Crystal, Symmetry, Functional, Result
ordered Zn0.25Hg0.75S0.5Se0.5, Fmm2, r²SCAN, volume of the conventional unit cell 831.0 Å³; number of atoms in the cell 32
In3YN4, P2_1/m, r²SCAN, volume of the unit cell (16 atoms) 210.5 Å³; volume per atom 13.16 Å³
Zn3Mo2O9, P2_1/m, r²SCAN+U, unit cell volume (Z = 2) 409.6 Å³
TaAuCu, P-6m2, LDA, unit cell volume 44.56 Å³; number of formula units Z 1; volume per atom 14.85 Å³
Ge2WSe7, I4/mcm, r²SCAN+rVV10, volume of the unit cell (40 atoms) 1124 Å³; volume per atom 28.09 Å³
Hg3STe2, P3m1, r²SCAN, volume of the unit cell (6 atoms) 193.5 Å³
MnFeNi6, Fm-3m, MEAM (force field), cell volume V 360.7 Å³; number of atoms in the cell 32
Cs3Tl2InO6, C2/m, LDA, volume of the unit cell (Z = 2) 415.0 Å³
BeInAlSe4, I-4, PBEsol, volume of the unit cell (Z = 2) 326.9 Å³; volume per atom 23.35 Å³
Hf2HS, P4/nmm, r²SCAN+rVV10, conventional cell volume (8 atoms) 120.2 Å³; volume per atom 15.03 Å³
Pb4C3Ge, P-4m2, PBEsol, cell volume (8 atoms) 171.7 Å³
Hf3TiIr4, Imm2, mBEEF, unit cell volume 259.1 Å³; number of formula units Z 2
CsPb, C2/c, r²SCAN, cell volume V 1641 Å³; number of formula units Z 16
Mg2CuSn, F-43m, PBEsol, conventional cell volume (Z = 4) 303.3 Å³; volume per atom 18.96 Å³
MnSnS3, P2_1/m, rev-vdW-DF2, volume of the unit cell 231.6 Å³; number of atoms in the cell 10; volume per atom 23.16 Å³
Ti3Au5, P4/mmm, r²SCAN, cell volume 135.7 Å³; number of formula units Z 1; volume per atom 16.97 Å³
SrTeF6, C2/m, PET-MAD-S 1.6 (machine-learned potential), unit cell volume (16 atoms) 333.6 Å³
Li3Y3Pd2PtSi3, Imm2, r²SCAN, unit cell volume (Z = 2) 399.1 Å³
B2Al4P3As3, P3m1, r²SCAN+D4, unit-cell volume 222.4 Å³; number of formula units Z 1
PdS2Cl6, P-1, rev-vdW-DF2, unit cell volume (Z = 1) 224.8 Å³
EuSiO3, P212121, r²SCAN, cell volume (Z = 4) 282.6 Å³; volume per atom 14.13 Å³
Pt3Ni5, P4/mmm, PET-OMat-S (machine-learned potential), cell volume V (8 atoms) 101.8 Å³
WMoIrCo, Pmmm, SevenNet-l3i5 (machine-learned potential), volume of the conventional unit cell (Z = 1) 57.00 Å³
Li2BaCaAl2N4, P2_1/c, r²SCAN, unit cell volume 510.0 Å³; number of formula units Z 4